First-principles data

tetragonal Sc-Sn compound Sc2Sn7 (I-4m2, no. 119), wavelength: 633, thickness: 10; GGA-PBEsol; b* 3; C* value in CIELAB colour space 4; solar absorption efficiency of a flat surface 24 %; visible light transmission (VLT) at 10 nm film thickness 19 %; bandwidth of hyperbolic dispersion 0.00 eV; reflectivity difference ΔR between polarisations at λ = 633 nm 6 points
hexagonal Ca-Hg-Tl compound CaHgTl (P-6m2, no. 187), wavelength: 633, thickness: 10; GGA-PBEsol; b* 11; C* value in CIELAB colour space 14; solar absorption efficiency of a flat surface 31 %; visible light transmission (VLT) at 10 nm film thickness 33 %; bandwidth of hyperbolic dispersion 0.31 eV; reflectivity difference ΔR between polarisations at λ = 633 nm 2 points
tetragonal Li-In compound Li2In3 (P4/mmm, no. 123), wavelength: 532, thickness: 10; GGA-PBEsol; b* 1; C* value in CIELAB colour space 1; solar absorption efficiency of a flat surface 15 %; visible light transmission (VLT) at 10 nm film thickness 20 %; bandwidth of hyperbolic dispersion 0.00 eV; reflectivity difference ΔR between polarisations at λ = 532 nm 0 points
RbZr3C2O2 (P3m1), wavelength: 633, thickness: 10; GGA-PBEsol; b* 2; C* value in CIELAB colour space 16; solar absorption efficiency of a flat surface 60 %; visible light transmission (VLT) at 10 nm film thickness 60 %; bandwidth of hyperbolic dispersion 0.91 eV; reflectivity difference ΔR between polarisations at λ = 633 nm 12 points
Mg2PdGa (P63/mmc), wavelength: 633, thickness: 10; GGA-PBEsol; b* 4; C* value in CIELAB colour space 7; solar absorption efficiency of a flat surface 35 %; visible light transmission (VLT) at 10 nm film thickness 26 %; bandwidth of hyperbolic dispersion 0.42 eV; reflectivity difference ΔR between polarisations at λ = 633 nm 6 points
trigonal Pd-Ga-Al compound Pd2GaAl2 (P-3m1, no. 164), wavelength: 633, thickness: 10; GGA-PBEsol; b* 8; C* value in CIELAB colour space 9; solar absorption efficiency of a flat surface 41 %; visible light transmission (VLT) at 10 nm film thickness 30 %; bandwidth of hyperbolic dispersion 0.00 eV; reflectivity difference ΔR between polarisations at λ = 633 nm 9 points